Computed values

Sr3SnS4 in I4/mmm
functional: r2SCAN+rVV10
zz component of the Sn electric-field-gradient tensor in its principal axis system: 1.95 ×10²¹ V/m²
η<sub>Q</sub>(Sn): 0.00

Ca<sub>2</sub>VO<sub>3</sub> in Immm, no. 71
functional: r2SCAN+U
zz component of the Ca electric-field-gradient tensor in its principal axis system: -0.89 ×10²¹ V/m²
η<sub>Q</sub>(Ca): 0.92
Ca NQCC (absolute value): 0.877 MHz
Ca NQR frequency ν<sub>NQR</sub> (highest line): 0.171 MHz
zz component of the V electric-field-gradient tensor in its principal axis system: 2.87 ×10²¹ V/m²
η<sub>Q</sub>(V): 0.25

La<sub>3</sub>YCo<sub>2</sub> in C2/m, no. 12
functional: r2SCAN meta-GGA
zz component of the Y electric-field-gradient tensor in its principal axis system: 5.55 ×10²¹ V/m²

C<sub>6</sub>H<sub>8</sub>Cl<sub>3</sub>NO in P2<sub>1</sub>/c, no. 14
functional: r2SCAN+rVV10
zz component of the O electric-field-gradient tensor in its principal axis system: -14.2 ×10²¹ V/m²
η<sub>Q</sub>(O): 0.74
O NQCC (absolute value): 8.77 MHz
O NQR frequency ν<sub>NQR</sub> (highest line): 2.42 MHz
zz component of the N electric-field-gradient tensor in its principal axis system: 3.34 ×10²¹ V/m²
η<sub>Q</sub>(N): 0.54

Sn<sub>4</sub>SiTe<sub>6</sub> in Cc, no. 9
functional: r2SCAN+rVV10
zz component of the Si electric-field-gradient tensor in its principal axis system: -1.26 ×10²¹ V/m²
η<sub>Q</sub>(Si): 0.69

Nb<sub>4</sub>AuZnC<sub>2</sub> in P-6m2, no. 187
functional: r2SCAN meta-GGA
zz component of the Zn electric-field-gradient tensor in its principal axis system: -8.71 ×10²¹ V/m²
η<sub>Q</sub>(Zn): 0.00
Zn NQCC (absolute value): 25.7 MHz
Zn NQR frequency ν<sub>NQR</sub> (highest line): 7.71 MHz
zz component of the C electric-field-gradient tensor in its principal axis system: 0.06 ×10²¹ V/m²
η<sub>Q</sub>(C): 0.00

LaCu<sub>2</sub>Sb<sub>2</sub>O<sub>4</sub>Te<sub>2</sub> in I4/mmm, no. 139
functional: r2SCAN+rVV10
zz component of the La electric-field-gradient tensor in its principal axis system: -16.0 ×10²¹ V/m²
η<sub>Q</sub>(La): 0.00
La NQCC (absolute value): 79.5 MHz
La NQR frequency ν<sub>NQR</sub> (highest line): 17.0 MHz
zz component of the Cu electric-field-gradient tensor in its principal axis system: 0.68 ×10²¹ V/m²
η<sub>Q</sub>(Cu): 0.00

SrIrGe in P63/mmc
functional: r2SCAN meta-GGA
zz component of the Sr electric-field-gradient tensor in its principal axis system: -6.82 ×10²¹ V/m²
η<sub>Q</sub>(Sr): 0.00
Sr NQCC (absolute value): 50.3 MHz
Sr NQR frequency ν<sub>NQR</sub> (highest line): 8.39 MHz
zz component of the Ge electric-field-gradient tensor in its principal axis system: 12.2 ×10²¹ V/m²
η<sub>Q</sub>(Ge): 0.00